Simulation summary

## La3W2N6 (I4/mmm, tetragonal)
r²SCAN results
imaginary part of the interband dielectric function at 0.5 eV: 37
imaginary part of the interband dielectric function at 0.75 eV: 22
imaginary part of the interband dielectric function at 1 eV: 13
imaginary part of the interband dielectric function at 1.25 eV: 5.8
imaginary part of the interband dielectric function at 1.5 eV: 4.5
imaginary part of the interband dielectric function at 2 eV: 2.7

## Ba2Au2Al6Ge3 (I4mm, tetragonal)
r²SCAN results
imaginary part of the interband dielectric function at 0.5 eV: 32
imaginary part of the interband dielectric function at 0.75 eV: 27
imaginary part of the interband dielectric function at 1 eV: 25
imaginary part of the interband dielectric function at 1.25 eV: 19
imaginary part of the interband dielectric function at 1.5 eV: 17
imaginary part of the interband dielectric function at 2 eV: 17

## Sr2AgZn4Al3 (P-4m2)
r²SCAN results
imaginary part of the interband dielectric function at 3 eV: 9.5
imaginary part of the interband dielectric function at 5 eV: 4.3

## CaAg4Ga (F-43m)
r²SCAN results
imaginary part of the interband dielectric function at 3 eV: 6.3
imaginary part of the interband dielectric function at 5 eV: 2.8

## MgV2Rh9 (P4/mmm, tetragonal)
r²SCAN results
imaginary part of the interband dielectric function at 0.5 eV: 77
imaginary part of the interband dielectric function at 0.75 eV: 70
imaginary part of the interband dielectric function at 1 eV: 80
imaginary part of the interband dielectric function at 1.25 eV: 72
imaginary part of the interband dielectric function at 1.5 eV: 67
imaginary part of the interband dielectric function at 2 eV: 53

## La2RhZn2 (C2/m, monoclinic)
r²SCAN results
imaginary part of the interband dielectric function at 3 eV: 12
imaginary part of the interband dielectric function at 5 eV: 6.1

## Co3RhSe8 (C2/m, monoclinic)
r²SCAN+rVV10 results
imaginary part of the interband dielectric function at 0.5 eV: 37
imaginary part of the interband dielectric function at 0.75 eV: 26
imaginary part of the interband dielectric function at 1 eV: 27
imaginary part of the interband dielectric function at 1.25 eV: 22
imaginary part of the interband dielectric function at 1.5 eV: 17
imaginary part of the interband dielectric function at 2 eV: 17

## TiNb3Ga2C2 (P3m1, trigonal)
r²SCAN results
imaginary part of the interband dielectric function at 0.5 eV: 59
imaginary part of the interband dielectric function at 0.75 eV: 34
imaginary part of the interband dielectric function at 1 eV: 28
imaginary part of the interband dielectric function at 1.25 eV: 27
imaginary part of the interband dielectric function at 1.5 eV: 22
imaginary part of the interband dielectric function at 2 eV: 18

## RhSb (P63/mmc, hexagonal)
r²SCAN results
imaginary part of the interband dielectric function at 0.5 eV: 19
imaginary part of the interband dielectric function at 0.75 eV: 22
imaginary part of the interband dielectric function at 1 eV: 24
imaginary part of the interband dielectric function at 1.25 eV: 21
imaginary part of the interband dielectric function at 1.5 eV: 16
imaginary part of the interband dielectric function at 2 eV: 13

## YMgGa3 (Cmcm, orthorhombic)
r²SCAN results
imaginary part of the interband dielectric function at 0.5 eV: 40
imaginary part of the interband dielectric function at 0.75 eV: 20
imaginary part of the interband dielectric function at 1 eV: 19
imaginary part of the interband dielectric function at 1.25 eV: 19
imaginary part of the interband dielectric function at 1.5 eV: 18
imaginary part of the interband dielectric function at 2 eV: 20

## Ag4Au5 (I4/mmm, tetragonal)
r²SCAN results
imaginary part of the interband dielectric function at 3 eV: 6.2
imaginary part of the interband dielectric function at 5 eV: 4.4

## Ca2Au3Sn2 (R-3m, rhombohedral)
r²SCAN results
imaginary part of the interband dielectric function at 3 eV: 8.3
imaginary part of the interband dielectric function at 5 eV: 6.6

## Y2MgSe (R-3m, rhombohedral)
r²SCAN+rVV10 results
imaginary part of the interband dielectric function at 3 eV: 8.2
imaginary part of the interband dielectric function at 5 eV: 5.3

## Sr3Cu2Ag4 (C2/m, monoclinic)
r²SCAN results
imaginary part of the interband dielectric function at 0.5 eV: 43
imaginary part of the interband dielectric function at 0.75 eV: 18
imaginary part of the interband dielectric function at 1 eV: 8.1
imaginary part of the interband dielectric function at 1.25 eV: 13
imaginary part of the interband dielectric function at 1.5 eV: 17
imaginary part of the interband dielectric function at 2 eV: 12

## TaV5W4 (P4/mmm, tetragonal)
r²SCAN results
imaginary part of the interband dielectric function at 3 eV: 20
imaginary part of the interband dielectric function at 5 eV: 24

## LiBeB14 (Imma, orthorhombic)
r²SCAN results
imaginary part of the interband dielectric function at 3 eV: 1.7
imaginary part of the interband dielectric function at 5 eV: 7.4